{"formula": "Mg3ZnO4", "sg": "Pmmm", "case": "lithium-on-magnesium substitution (Li_Mg), 1a position with (x, y, z) = (0, 0, 0)", "xc": "r2SCAN with HSE06 band edges", "remark": "further charges may be stable", "transition level above valence band (0/-1) [eV]": 0.79, "transition level below conduction band (0/-1) [eV]": 4.09}
{"formula": "LuNbO4", "sg": "P2/c", "case": "Lu on Nb's site", "xc": "HSE06", "remark": "further charges may be stable", "transition level above valence band (0/-1) [eV]": 1.09, "transition level below conduction band (0/-1) [eV]": 3.88, "transition level above valence band (-1/-2) [eV]": 1.21, "transition level below conduction band (-1/-2) [eV]": 3.76}
{"formula": "β-gallium sesquioxide", "case": "calcium-on-gallium substitution neighboring a hydrogen interstitial defect (Ca_Ga–H_i)", "xc": "PBE0", "transition level above valence band (+1/0) [eV]": 0.86}
{"formula": "Pb2ZrTiO6 (lead zirconate titanate 50/50)", "sg": "R3m", "case": "tantalum-on-lead substitution (Ta_Pb), 3a position with (x, y, z) = (0, 0, 0)", "xc": "HSE06", "remark": "further charges may be stable", "transition level above valence band (+3/+2) [eV]": 2.98, "transition level below conduction band (+3/+2) [eV]": 0.93, "transition level above valence band (+2/+1) [eV]": 3.49, "transition level below conduction band (+2/+1) [eV]": 0.41}
{"formula": "BaW2TeO9", "sg": "P21", "case": "lanthanum-on-barium substitution (La_Ba)", "xc": "HSE06", "remark": "further charges may be stable", "transition level above valence band (+1/0) [eV]": 3.89, "transition level below conduction band (+1/0) [eV]": 0.72}
{"formula": "CaAl4S7", "sg": "Pmn21", "case": "interstitial sulfur (S_i)", "xc": "r2SCAN with HSE06 band edges", "remark": "further charges may be stable", "transition level above valence band (+2/0) [eV]": 1.31, "transition level below conduction band (+2/0) [eV]": 3.21, "transition level above valence band (0/-2) [eV]": 2.68, "transition level below conduction band (0/-2) [eV]": 1.84}
{"formula": "Y2MoO3(SeO3)3", "sg": "P-1", "case": "carbon-on-oxygen substitution (C_O), Wyckoff 2i, at 0.08 0.6 0.38 in direct coordinates", "xc": "HSE06", "transition level above valence band (+4/+2) [eV]": 1.86, "transition level below conduction band (+4/+2) [eV]": 2.32, "transition level above valence band (+2/+1) [eV]": 2.45, "transition level below conduction band (+2/+1) [eV]": 1.73}
{"formula": "Zn4Se3S", "sg": "P-43m", "case": "sulfur vacancy (V_S)", "xc": "HSE06", "remark": "further charges may be stable", "transition level above valence band (+2/0) [eV]": 1.56, "transition level below conduction band (+2/0) [eV]": 1.03, "transition level above valence band (0/-2) [eV]": 2.52, "transition level below conduction band (0/-2) [eV]": 0.06}
{"formula": "BeCN2", "sg": "I-4m2", "case": "nitrogen vacancy (V_N)", "xc": "DD-RSH-CAM", "remark": "further charges may be stable", "transition level above valence band (+1/-2) [eV]": 4.50, "transition level below conduction band (+1/-2) [eV]": 1.96, "transition level above valence band (-2/-3) [eV]": 5.77, "transition level below conduction band (-2/-3) [eV]": 0.69}
{"formula": "BaAuSF", "sg": "Cmme", "case": "gold-on-barium antisite defect (Au_Ba)", "xc": "r2SCAN with HSE06 band edges", "remark": "further charges may be stable", "transition level above valence band (-1/-2) [eV]": 2.02, "transition level below conduction band (-1/-2) [eV]": 0.34, "transition level above valence band (-2/-3) [eV]": 2.23, "transition level below conduction band (-2/-3) [eV]": 0.13}
{"formula": "stannite copper magnesium tin sulfide", "case": "nitrogen-on-sulfur substitution (N_S)", "xc": "r2SCAN with HSE06 band edges", "transition level above valence band (0/-1) [eV]": 0.21, "transition level below conduction band (0/-1) [eV]": 1.27}
{"formula": "Sr2LaGaO5", "sg": "Fmmm", "case": "N on O's site, site 16m at 0 0.15 0.15", "xc": "HSE06", "transition level above valence band (+3/+2) [eV]": 0.77, "transition level below conduction band (+3/+2) [eV]": 4.22}